| Formula | Functional | Remark | Result |
|---|---|---|---|
| film of crystalline Ag3Ti on HfSiO4, interfacial oxygen 2 nm⁻² | DFT-r2SCAN | a learned potential made the glass | vacuum WF of the gate electrode with the dielectric removed 4.392 eV; unrelaxed work of separation 1.835 J m⁻² |
| crystalline VWC2 on amorphous ZrO2 with 4.5 O/nm² between them | DFT-r2SCAN | a learned potential made the glass | vacuum WF of the gate electrode with the dielectric removed 5.387 eV |
| film of crystalline W3Cr on Al2O3, interfacial oxygen 7 nm⁻² | DFT-r2SCAN | a learned potential made the glass | vacuum WF of the gate electrode with the dielectric removed 5.462 eV; unrelaxed work of separation 2.168 J m⁻² |
| film of crystalline AlTi on HfO2, interfacial oxygen 2 nm⁻² | DFT-r2SCAN | a learned potential made the glass | vacuum WF of the gate electrode with the dielectric removed 4.084 eV; unrelaxed work of separation 3.624 J m⁻² |
| CuMg on amorphous ZrO2 | DFT-r2SCAN | a learned potential made the glass | vacuum WF of the gate electrode with the dielectric removed 3.47 eV; unrelaxed work of separation 1.97 J m⁻² |
| film of crystalline AgMg on Al2O3 | DFT-r2SCAN | a learned potential made the glass | vacuum WF of the gate electrode with the dielectric removed 3.610 eV; unrelaxed work of separation 1.941 J m⁻² |
| film of crystalline TaAlC2 on HfO2, interfacial oxygen 7 nm⁻² | DFT-r2SCAN | a learned potential made the glass | vacuum WF of the gate electrode with the dielectric removed 5.498 eV |
| crystalline NbTaC2 on amorphous HfSiO4 with 2 O/nm² between them | DFT-r2SCAN | a learned potential made the glass | vacuum WF of the gate electrode with the dielectric removed 5.425 eV; unrelaxed work of separation 2.052 J m⁻² |
| crystalline W3TiN4 on amorphous HfO2 with 7 O/nm² between them | DFT-r2SCAN | a learned potential made the glass | vacuum WF of the gate electrode with the dielectric removed 6.422 eV |